We ran r2SCAN+rVV10 on a small hole polaron in orthorhombic ordered Ga0.2Al0.8Sb in Imm2 (remark: no self-trapped carrier was found) and found that its energy gain of the trapped state over the delocalized state is 0.00 eV.
We ran r2SCAN on a small electron polaron in tetragonal ordered ZnSn0.5Si0.5As2 in I-4 (remark: no self-trapped carrier was found) and found that its energy gain of the trapped state over the delocalized state is 0.00 eV.
We ran r2SCAN on a small electron polaron in chalcopyrite BeGeAs2 (remark: no self-trapped carrier was found) and found that its energy gain of the trapped state over the delocalized state is 0.00 eV.